ZrAuIn (P63/mmc)
functional: r2SCAN
average volume per atom: 20.4 Å³ per atom

Cr3C (Pnma, #62)
functional: r2SCAN
average volume per atom: 9.7 Å³ per atom